Calculations on PdH [R3m] with r²SCAN yield an incompressibility of 125 GPa, a G of 19 GPa and a modulus of elasticity of 55 GPa. Experiment gives PdH (Fm-3m) a bulk modulus of 130 GPa (298 K, DAC XRD compression).